First-principles data

crystal, space group, functional, incompressibility [GPa]
BeS2Zn, Pmc21, PBEsol, 87